| Crystal | Space group | Functional | Remark | Refractive index n (λ = 193 nm) |
|---|---|---|---|---|
| tetragonal Pd$_5$Ag$_4$ | I4/mmm, no. 139 | r2SCAN | doubtful: two programs disagree under PBEsol | 0.909 |
| D03 WTa3 | Fm-3m | MS-PBEl | - | 1.411 |